DFT results

According to PBEsol+SOC, RuFeCoGa [P4/nmm] has a density of states within about 0.4 eV of the Fermi energy of 0.687 states/eV per atom, a max. atomic spin moment ms of 2.712 μB, a magnitude of the largest atomic orbital magnetic moment of 0.062 μB and an energy relative to the F-43m ordering of -24.73 meV per atom.

According to SevenNet-l3i5 (machine-learned potential), Cu9Se8 [#225] has a polycrystalline shear modulus in the Voigt-Reuss-Hill approximation of 7.21 GPa, a polycrystalline Young's modulus (Hill) of 20.78 GPa, a single-crystal elastic constant C11 of 62.18 GPa, a single-crystal elastic constant C12 of 56.14 GPa, a single-crystal elastic constant C44 of 12.75 GPa and a polycrystalline Poisson's ratio ν (Hill average) of 0.440.

According to r2SCAN+rVV10, IrSbBr6 [C2] has an E_form of -0.48 eV atom⁻¹.

According to r2SCAN+rVV10 with HSE06 band edges, the orthorhombic lead bromide (100)/cubic boron arsenide (100) heterojunction has a band offset VBM(PbBr2) − VBM(BAs) of -2.19 eV.